First-principles data

| Compound | Symmetry | Case | Method | Remark | Result |
|---|---|---|---|---|---|
| NaRhSSe | R3m | - | PET-MAD-S 1.6 (machine-learned potential) | - | isotropic shear modulus μ (Hill approximation) 24.83 GPa; polycrystalline Young's modulus (Hill) 66.05 GPa; elastic tensor component C$_{11}$ 132.0 GPa; elastic tensor component C$_{12}$ 51.65 GPa; elastic tensor component C$_{13}$ 35.73 GPa; elastic tensor component C$_{33}$ 88.80 GPa |
| trigonal ordered Cs$_{1.5}$Na$_{0.5}$WO$_4$ | P$\bar{3}$m1 | - | HSE06 hybrid DFT | - | theoretical smallest direct gap 6.66 eV; theoretical energy gap including spin-orbit interaction 6.58 eV; theoretical direct gap E$_g$,dir with spin-orbit coupling included 6.65 eV |
| chalcostibite CuSbS$_2$ | Pnma | - | r²SCAN+SOC | The undoped crystal's own electrons and holes change the coefficient by 10 μV/K or more up to 10¹⁹ per cm³ at 900 K, and the second set's often at heavier doping and lower temperature too. Those values, of which some even have their sign reversed, hang on the gap, and on giving electrons and holes the same relaxation time. r2SCAN usually makes a gap too narrow | intrinsic a-axis thermopower at 600 K -558 μV/K; intrinsic a-axis thermopower at 900 K -396 μV/K; Seebeck tensor component S$_{bb}$ at 600 K without doping -600 μV/K; Seebeck tensor component S$_{bb}$ at 900 K without doping -379 μV/K; undoped c-axis Seebeck coefficient at 600 K -337 μV/K; undoped c-axis Seebeck coefficient at 900 K -178 μV/K |
| tetragonal InHf$_8$ | I4/mmm | - | r2SCAN meta-GGA | - | free-carrier plasma energy without interband screening 2.73 eV; lowest plasmon energy ħω_pl 16.66 eV; negative of the ratio of the real to the imaginary part of the permittivity at 633 nm 0.18; solar absorptivity of the opaque material 40 %; visible transmittance T$_{vis}$ at a film thickness of 10 nm 25 %; spectral width of the hyperbolic regime 0.00 eV |
| Al2TeSSe | Cc | on the lattice of Ga2TeSSe | PBEsol+D3(BJ) | - | theoretical electronic band gap 2.1 eV |
| La2MgGeO6 | R-3 | - | r2SCAN meta-GGA | - | ν of the strongest IR band 366 cm^-1; maximum IR mode intensity 3406 km/mol; total infrared intensity 8363 km/mol; ω$_{LO}$,max 692 cm^-1 |
| hexagonal ZnBaGeO$_4$ | P6$_3$ | - | r2SCAN meta-GGA | - | Ge 4p orbital occupancy per atom 1.0; barycentre of the filled part of the Ge 4p band referenced to the valence band edge E$_v$ -3.50 eV; O 2p orbital occupancy per atom 5.2; barycentre of the filled part of the O 2p band referenced to the valence band edge E$_v$ -1.90 eV |
| monoclinic C$_4$H$_4$O$_4$N$_2$ | P2$_1$/c | - | r²SCAN+rVV10 | - | electron effective mass 2.80 m0 |
| cubic GaZnYLa | F$\bar{4}$3m | - | r2SCAN meta-GGA | - | wavelength of the reflectance dip 630 nm; reflectivity at the dip 55 % |
| Rh3Al5 | P4mm | - | PET-OMat-S (machine-learned potential) | without LO-TO splitting | ω$_{max}$(Γ) 365 cm^-1 |
| monoclinic Al$_{45}$V$_7$ | C2/m | - | r2SCAN meta-GGA | - | shear modulus G 72 GPa; Young's modulus (Y) 176 GPa |
| monoclinic SnAlLa$_2$ | P2$_1$/m | - | r2SCAN meta-GGA | - | DOS at E$_F$ with SOC 0.45 per eV per atom |
| tetragonal Pt$_7$YCa$_2$P$_3$ | I$\bar{4}$m2 | - | r2SCAN meta-GGA | - | ε$_2$^inter(0.5 eV) 25; ε$_2$^inter(0.75 eV) 28; ε$_2$^inter(1 eV) 38; ε$_2$^inter(1.25 eV) 34; ε$_2$^inter(1.5 eV) 34; ε$_2$^inter(2 eV) 20 |
| monoclinic NpTmCs$_2$Se$_4$ | P2/m | - | HSE06 hybrid DFT | 4f levels left out | theoretical smallest direct gap 1.50 eV |
| monoclinic TaInSrO$_5$ | C2/c | - | r2SCAN meta-GGA | - | electron DOS mass m$_{de}$ 0.48 m0; 300 K effective density of conduction-band states N$_C$ 8.3e+18 cm^-3; gap to the next-higher conduction band 0.90 eV; hole effective mass m$_h$* 2.9 m0; hole DOS effective mass 5.1 m0; valence band effective density of states N$_v$ at 300 K 2.9e+20 cm^-3 |
| monoclinic PbC$_2$N$_2$S$_2$ | C2/c | - | GGA-PBEsol | - | mean clamped-ion dielectric constant 5.709; directionally averaged long-wavelength refractive index 2.389 |
| orthorhombic Sc$_5$PTe$_4$ | Immm | - | HSE06 hybrid DFT | - | mean density of states in a window of roughly ±0.2 eV centred on E$_F$ 0.550 states/eV per atom |
| tetragonal ZnBeGeSiAs$_4$ | I$\bar{4}$ | - | r2SCAN meta-GGA | - | atomic volume 21 Å³/atom |
| rhombohedral Co$_9$Mg$_2$La | R$\bar{3}$m | - | r2SCAN meta-GGA | - | closest Co–Co contact distance 2.39 Å; minimum Mg–Co interatomic distance 2.78 Å; minimum La–Co interatomic distance 2.87 Å |
| cubic NbInBa$_2$O$_6$ | Fm$\bar{3}$m | - | HSE06 hybrid DFT | - | theoretical smallest direct gap 5.25 eV; ρ 6.76 g/cm3; energy relative to competing phases -55 meV per atom |
| rhombohedral Ca$_3$SiO$_5$ | R3m | - | HSE06 hybrid DFT | - | theoretical smallest direct gap 4.82 eV; theoretical energy gap including spin-orbit interaction 4.82 eV |
| V11Fe | Immm | - | r2SCAN meta-GGA | - | ρ 6.52 g/cm3 |
| K2SnHfTe3Se | Pm | - | SevenNet-l3i5 (machine-learned potential) | - | atomic volume 34 Å³/atom |
| monoclinic VTiHf$_2$O$_8$ | C2/m | - | GGA-PBEsol | - | mean density of states in a window of roughly ±0.4 eV centred on E$_F$ 0.282 states/eV per atom; degree of spin polarisation around E$_F$ 94.60 %; maximum local spin moment 0.964 μB |